Calculated properties

compound, space group, theory, result
C14H14N4O2, "P-1, triclinic", r2SCAN+rVV10, mean Bader charge (C) 0.40 e; mean Bader charge (H) 0.08 e; mean Bader charge (O) -1.23 e; mean Bader charge (N) -1.04 e
elpasolite Cs2KScCl6, -, r2SCAN+rVV10, gap slope with pressure 42.9 meV/GPa; calculated gap slope with log volume -0.98 eV; calculated least direct gap slope with log volume -1.01 eV; hydrostatic bulk modulus 22.9 GPa
MnNbF6, "P-1, triclinic", HSE06, sizes of the largest moments within atomic spheres (Mn) 4.27 μB; sizes of the largest moments within atomic spheres (Nb) 0.49 μB
γ-trititanium pentoxide, -, r²SCAN, shortest distance from Ti to its first shell of neighbours 1.884 Å; longest distance from Ti to its first shell of neighbours 2.166 Å